DFT results

Q: What does r2SCAN+rVV10 give for Nb3SeS3 (P21/m, #11)?
A: The unit cell volume (14 atoms) is 275.5 Å³ and the volume per atom is 19.68 Å³.

Task: estimate the OFR2 result for PbGeAs2 (I-42d, #122).
Answer: unit cell volume (16 atoms) 410.3 Å³ and volume per atom 25.64 Å³

Q: What does PBEsol give for Ba2Ni3Ga (Pmm2, #25)?
A: The unit cell volume is 134.5 Å³ and the number of formula units Z is 1.

Task: estimate the r2SCAN result for Ba8PdTe5O24 (P21/m, #11).
Answer: unit cell volume (76 atoms) 1151 Å³